Computed values

Crystal	Symmetry	Case	Functional	N(E) within ~0.4 eV of EF [states/eV per atom]
tetragonal CuRuSi2	P4/mmm	on the lattice of CuRuAl2	r2SCAN meta-GGA	0.411
4H-Ag	P63/mmc	-	v2-sregTM	0.262